DFT results

Calculations on NiSb2 (nickel antimonide) in No. 58 with r2SCAN yield a total spin moment per formula unit of 0.00 μB.
With r2SCAN, we obtain for intermetallic YNiBi in No. 186 a total spin moment per formula unit of 0.00 μB.
With r2SCAN+rVV10, we obtain for PtBiH (platinum bismuth hydride) in No. 187 a total spin moment per formula unit of 0.00 μB.
With r2SCAN+rVV10, we obtain for intermetallic Sr2Pd in No. 166 a total spin moment per formula unit of 0.00 μB.